r2SCAN run on Fe2ZnGa [P4/mmm] finished: ⟨V_Bader⟩(Fe) = 12.3 Å³, ⟨V_Bader⟩(Zn) = 12.6 Å³, ⟨V_Bader⟩(Ga) = 13.9 Å³
r²SCAN+rVV10 with HSE06 band edges run on SrCa2Te3 [Immm], Li on Sr's site (remark: further charges may be stable) finished: acceptor ionization energy (−/0) = 0.13 eV, transition level ε(−/0) measured down from the CBM = 2.20 eV
r²SCAN + SOC run on Bi4Se3Te3 [#160], holes (remark: The undoped crystal's own electrons and holes change the coefficient by 10 μV/K or more up to 10¹⁹ per cm³ at 300 K, up to 10²⁰ at 600 K and up to 10²⁰ at 900 K, and the second set's often at heavier doping and lower temperature too. Those values hang on the gap, and on giving electrons and holes the same relaxation time. r2SCAN usually makes a gap too narrow. HSE06 gives these bands a gap of 0.17 eV) finished: Seebeck coefficient S at T = 600 K and doping concentration 1e+20 cm⁻³ = 190 μV K⁻¹, Seebeck coefficient S at T = 600 K and doping concentration 1e+21 cm⁻³ = 61 μV K⁻¹
PBEsol run on YRhCuSi2 [I-4m2] finished: formation energy per atom = -0.9 eV atom⁻¹